First-principles data

Formula, Space group, Theory, E_f [eV/atom]
CuSnBi, F-43m, PBEsol, 0.1